Simulation summary

* YCoGa₂ intermetallic (Cmcm, orthorhombic), compare: mixture: RPBE RPBE band gap 0.00 eV